| Crystal | Space group | Theory | Incompressibility [GPa] |
|---|---|---|---|
| hexagonal W2CSi | P-6m2 | DFT-PBEsol | 301 |